Simulation summary

With HSE, we obtain for Sr6RhCu5As6 in #189 a unit-cell volume (18 atoms) of 407.9 Å³.

With PET-OMat-S+D3(BJ) (machine-learned potential), we obtain for CdSiS3 in #148 a cell volume V (hexagonal axes) of 560.5 Å³ and a number of formula units Z of 6.

With HSE12s, we obtain for Zr2Ti2BiSb in #107 a cell volume of 250.3 Å³ and a number of atoms in the cell of 12.

Calculations on ramsdellite MnO2 in Pnma with r2SCAN+rVV10 yield a unit-cell volume (12 atoms) of 116.8 Å³ and a volume per atom of 9.730 Å³.